| formula | symmetry | functional | lowest optical-branch frequency at the BZ center (negative for an imaginary mode) [cm⁻¹] |
|---|---|---|---|
| Fe6Cu3PdNi2 | P4/mmm | SevenNet-0 (machine-learned potential) | 44.67 |
| GaAlPSb | I212121 | r2SCAN meta-GGA | 86.97 |